Computed values

compound  space group  functional  result
MgCd5S6  C222  r2SCAN  unit-cell volume 597.7 Å³; number of formula units Z 2
W2PtAl3  R-3m, no. 166  MACE-MPA-0 (machine-learned potential)  cell volume (hexagonal axes) 258.5 Å³; number of atoms in the cell 18
K2GdF5  Pnma, no. 62  r2SCAN  conventional cell volume (32 atoms) 521.3 Å³
Al4NP2Bi  P-4m2, no. 115  PET-MAD-S 1.6 (machine-learned potential)  unit cell volume (Z = 1) 157.4 Å³